| Compound | Symmetry | Case | Functional | Seebeck coefficient at 900 K (doping 1e+18 per cm³) [μV/K] | Seebeck coefficient at 900 K (doping 1e+19 per cm³) [μV/K] | Seebeck coefficient at 900 K (doping 1e+20 per cm³) [μV/K] | Seebeck coefficient at 900 K (doping 1e+21 per cm³) [μV/K] |
|---|---|---|---|---|---|---|---|
| monoclinic AuGeAs | C2 | electron transport | HSE06 + SOC | -35 | -308 | -256 | -114 |